Computed values

CuZn7Be7InS16 [R3m] was studied in r2SCAN meta-GGA, where its cell volume V (hexagonal axes) equals 1680 Å³ and its number of atoms in the cell equals 96.
the Ti-Ir-Zn compound TiIr2Zn [Fm-3m, #225] was studied in r2SCAN meta-GGA, where its volume of the unit cell equals 224.8 Å³, its number of formula units Z equals 4 and its volume per atom equals 14.05 Å³.
the magnesium antimonide Mg3Sb2 [I-42d, #122] was studied in r2SCAN meta-GGA, where its volume of the unit cell (20 atoms) equals 589.6 Å³.
Ga3Al2N3P2 [Cm, #8] was studied in DFT (PBEsol), where its cell volume (Z = 2) equals 282.6 Å³ and its volume per atom equals 14.13 Å³.
the magnesium cadmium mercury telluride Mg2CdHgTe4 [Pm, #6] was studied in MACE-MPA-0 (machine-learned potential), where its unit-cell volume equals 294.2 Å³, its number of formula units Z equals 1 and its volume per atom equals 36.78 Å³.
the Pt-Pd-Al compound PtPdAl2 [Fm-3m, #225] was studied in AM05, where its cell volume equals 226.5 Å³ and its number of atoms in the cell equals 16.
Within r2SCAN meta-GGA, CsKO8BrCl [R3m, #160] is found to have a unit cell volume (hexagonal axes) of 637.2 Å³, a number of formula units Z of 3 and a volume per atom of 17.70 Å³.
ScBeAlSiC3 [P6_3mc, #186] was studied in r2SCAN meta-GGA, where its conventional cell volume equals 145.5 Å³, its number of atoms in the cell equals 14 and its volume per atom equals 10.39 Å³.
Within HSE06 hybrid DFT, the Ca-Zr-Ir compound CaZr2Ir2 [I4/mmm, #139] is found to have a conventional cell volume (10 atoms) of 223.2 Å³.
Within HSE06 hybrid DFT, BeSi3O7 [Aem2, #39] is found to have a volume of the unit cell (44 atoms) of 540.3 Å³.
Al6N5P [P-6m2, #187] was studied in PET-OMat-S+D3(BJ) (machine-learned potential), where its unit cell volume (12 atoms) equals 199.4 Å³.
Within DFT (PBEsol), CsKGe2P2 [P3m1] is found to have a unit cell volume of 158.1 Å³ and a number of formula units Z of 1.